Calculations on intermetallic Sc₃Pd in Immm, #71 with r2SCAN yield a principal component of the electric field gradient at the palladium site of -10.6 ×10²¹ V/m², a Pd-site field-gradient asymmetry parameter of 0.03, an absolute value of the nuclear quadrupole coupling constant of palladium of 169 MHz and a highest Pd NQR frequency of 50.6 MHz.

Calculations on holes in alpha-Y2Si2O7 in P-1 with HSE06 with spin–orbit coupling (remark: The holes are so heavy that they may hop rather than move in bands, which the calculation assumes) yield a Seebeck coefficient S at T = 900 K and doping concentration 1e+18 cm⁻³ of 794 μV/K, a Seebeck coefficient S at T = 900 K and doping concentration 1e+19 cm⁻³ of 596 μV/K, a Seebeck coefficient S at T = 900 K and doping concentration 1e+20 cm⁻³ of 397 μV/K and a Seebeck coefficient S at T = 900 K and doping concentration 1e+21 cm⁻³ of 199 μV/K.

With r²SCAN+rVV10, we obtain for the calcium silver uranium selenide Ca₂Ag₂USe₆ in C2/m, #12 an E above hull of 101 meV atom⁻¹, an atomisation energy per atom of 4.22 eV/atom, a density ρ of 5.71 g cm⁻³ and a formation energy E_f calculated with spin–orbit coupling (SOC) of -1.240 eV/atom.

Calculations on Ti₅GeSi₂ in I4/mcm, #140 with r2SCAN yield an elastic stiffness C11 of 303 GPa, an elastic stiffness C12 of 56.5 GPa, an elastic stiffness C13 of 88.5 GPa, an elastic stiffness C33 of 189 GPa, an elastic stiffness C44 of 88.6 GPa and an elastic stiffness C66 of 99.0 GPa.

With r2SCAN, we obtain for intermetallic LaHg₂Bi in P4/mmm, #123 a mean atomic volume of 28 Å3/atom.

With r2SCAN, we obtain for a random alloy of W0.5Ta1.5B in I4/mcm (remark: The cell didn't keep the structure that is given, since the atoms of one kind of site moved 0.22 Å together, so its values are those of a distorted form) an enthalpy of mixing of -23.8 meV atom⁻¹, a solid-solution interaction parameter W of -0.191 eV per shared site, a density ρ of 15.68 g cm⁻³ and a volume in excess of the Vegard's law prediction of -0.2 %.

With PBEsol+DMFT, we obtain for a Ni-on-Mn substitution in intermetallic MnAu₇ in C2/m, #12 (1 out of 4) a highest long-lived on-site d-electron moment in the paramagnetic (PM) phase of 3.923 μ_B and a max. instantaneous d moment of 4.004 μ_B.

Calculations on intermetallic MnRh₂Ga in Fm-3m, #225 (uniaxial strain ε = -1.5% along [001]) with PBEsol yield a frequency of the lowest Γ-point optical mode (negative values denote imaginary frequencies) of 187.6 1/cm.